| Crystal | Space group | Functional | Average frequency of the IR-active modes [cm⁻¹] |
|---|---|---|---|
| TaV2O6 | P1, no. 1 | derived from displacements and Berry phases for the dielectric response (r2SCAN+U) | 318 |